formula  space group  expt.  functional  result
LaRhGa3  Fmm2  -  PBEsol+DMFT  electronic specific-heat coefficient γ 7.425 mJ/(mol K²)
TiGe2O6  No. 15  -  r²SCAN  Cv (T = 50 K) 23.4 J/(mol K); Cv (T = 100 K) 63.0 J/(mol K); Cv (T = 200 K) 123.3 J/(mol K); Cv (T = 298 K) 158.4 J/(mol K); Cv (T = 600 K) 201.6 J/(mol K); Cv (T = 1000 K) 215.1 J/(mol K)
Y2FeZnC  No. 123  -  PBEsol+DMFT  electronic specific-heat coefficient γ 6.725 mJ/(mol K²)
FeCoP  No. 62  -  r²SCAN  V(300 K) 10.94 Å³/atom; mass density at room temperature 7.38 g/cm3; static bulk modulus B0 177 GPa; constant-pressure heat capacity at room temperature 67.2 J/(mol K); specific heat capacity at room temperature 0.460 J/g·K; molar electronic heat capacity Ce 0.9 J/(mol K)
Ti3Pd2Al  Cmmm  -  r²SCAN  energy above hull (E_hull) 41 meV atom⁻¹; cohesive energy Ec 4.84 eV/atom; electronic DOS g(EF) 0.75 per eV per atom; Sommerfeld parameter γ from the bare DOS at EF 10.62 mJ/(mol K²); volumetric mass density 6.79 g/cm3
TlCl  No. 63  TlCl (cubic, Pm-3m): standard entropy = 111 J/(mol K) (298 K)  r²SCAN+rVV10  phonon entropy Sph(50 K) 29.0 J/(mol K); phonon entropy Sph(100 K) 56.0 J/(mol K); phonon entropy Sph(200 K) 88.2 J/(mol K); phonon entropy Sph(298 K) 107.6 J/(mol K); phonon entropy Sph(600 K) 142.2 J/(mol K); phonon entropy Sph(1000 K) 167.6 J/(mol K)
AgAu6Sn8  No. 148  -  r²SCAN  energy above hull (E_hull) 87 meV atom⁻¹; cohesive energy Ec 3.32 eV/atom; electronic DOS g(EF) 0.34 per eV per atom; Sommerfeld parameter γ from the bare DOS at EF 12.2 mJ/(mol K²); volumetric mass density 10.31 g/cm3; SOC-corrected formation energy -0.027 eV/atom
Cu6Sn5 with gold occupying 6 out of 12 copper sites  -  -  r²SCAN  volume change on formation from the elements -2.25 %; heat of formation -0.1015 eV/atom; energy above the convex hull of competing phases 0.027 eV/atom